When LaTi4Pd2 (Cmmm) is calculated with DFT-r2SCAN, the volume of the unit cell (Z = 2) is 275.1 Å³ and the volume per atom is 19.65 Å³.